Ni8Rh in I4/mmm
functional: r2SCAN
remark: metallic, and in good metals electrons carry most of the heat
B/G ratio: 2.05
longitudinal elastic wave velocity (vl): 6.17 km/s
shear-wave speed cs: 3.36 km/s
Debye sound velocity vD: 3.74 km/s
Debye temperature (ΘD): 502 K
glass limit of κ_lat: 1.5 W/(m·K)

triclinic VCaF6 in P-1
functional: r²SCAN+U
B/G ratio: 0.58
longitudinal elastic wave velocity (vl): 3.14 km/s
shear-wave speed cs: 2.27 km/s
Debye sound velocity vD: 2.45 km/s
Debye temperature (ΘD): 296 K
glass limit of κ_lat: 0.70 W/(m·K)

orthorhombic AgPd4Mn3 in Pmmm
functional: r2SCAN
remark: metallic, and in good metals electrons carry most of the heat
B/G ratio: 2.29
longitudinal elastic wave velocity (vl): 4.82 km/s
shear-wave speed cs: 2.53 km/s
Debye sound velocity vD: 2.83 km/s
Debye temperature (ΘD): 341 K
glass limit of κ_lat: 0.90 W/(m·K)

tetragonal Sc2Ba2Sb2S in I4/mmm
functional: r²SCAN+rVV10
remark: metallic, and in good metals electrons carry most of the heat
B/G ratio: 1.76
longitudinal elastic wave velocity (vl): 3.97 km/s
shear-wave speed cs: 2.26 km/s
Debye sound velocity vD: 2.51 km/s
Debye temperature (ΘD): 240 K
glass limit of κ_lat: 0.49 W/(m·K)

orthorhombic AuNi3Y4 in Pmm2
functional: r2SCAN
remark: metallic, and in good metals electrons carry most of the heat
B/G ratio: 3.29
longitudinal elastic wave velocity (vl): 4.03 km/s
shear-wave speed cs: 1.87 km/s
Debye sound velocity vD: 2.11 km/s
Debye temperature (ΘD): 227 K
glass limit of κ_lat: 0.57 W/(m·K)

orthorhombic Ir2Fe in Cmcm
functional: r2SCAN
remark: metallic, and in good metals electrons carry most of the heat
B/G ratio: 2.26
longitudinal elastic wave velocity (vl): 4.99 km/s
shear-wave speed cs: 2.63 km/s
Debye sound velocity vD: 2.95 km/s
Debye temperature (ΘD): 368 K
glass limit of κ_lat: 1.0 W/(m·K)

ZrCu6Zn6 in Immm
functional: r2SCAN
remark: metallic, and in good metals electrons carry most of the heat
B/G ratio: 2.70
longitudinal elastic wave velocity (vl): 4.84 km/s
shear-wave speed cs: 2.41 km/s
Debye sound velocity vD: 2.71 km/s
Debye temperature (ΘD): 339 K
glass limit of κ_lat: 0.95 W/(m·K)

monoclinic BeCsI3 in C2/m
functional: r²SCAN+rVV10
B/G ratio: 1.90
longitudinal elastic wave velocity (vl): 2.17 km/s
shear-wave speed cs: 1.21 km/s
Debye sound velocity vD: 1.34 km/s
Debye temperature (ΘD): 117 K
glass limit of κ_lat: 0.22 W/(m·K)